Computed values

Compound; Space group; System; Functional; Remark; Result
ClH2O2Tm; Pnma; temperature: 300 K; r2SCAN+rVV10; -; median phonon group velocity (heat-carrying modes, minimum-κ direction) 1.8 km/s
Li(110) on top of AlN(11−20) (wurtzite structure); -; -; r2SCAN+rVV10; -; interface spacing 1.60 Å
ordered Hf0.8Zr0.2S0.2Te1.8; -; neutral Te vacancy defect (site 7 of 9) in a sheet, 30 atoms/cell; rev-vdW-DF2; doubtful; electron work function 4.72 eV
Au6MnZr; C2/m; -; r2SCAN; metallic, and in good metals electrons carry most of the heat; "K/G 4.12; longitudinal wave speed cL 3.54 km/s; shear sound velocity 1.52 km/s; mean acoustic wave velocity 1.71 km/s; Debye temperature θD 196 K; amorphous limit of the lattice thermal conductivity 0.54 W m⁻¹ K⁻¹"
HK2S4SbZn; P-1; -; r2SCAN; -; "dNN(H–S) 1.35 Å; dNN(Zn–S) 2.33 Å; dNN(Sb–S) 2.43 Å; dNN(K–S) 3.23 Å"
O6OsRuSr; P312; -; r2SCAN; without LO-TO splitting; top zone-centre optical mode 655 cm^-1
P3RbSnTh; Cmcm; -; r2SCAN+rVV10; -; "shear modulus 14 GPa; Young's modulus E 36 GPa"
Na2HgGaF8; Cmmm; -; r2SCAN; -; largest magnetic moment from the spin density integrated over an atomic sphere 0.31 μ_B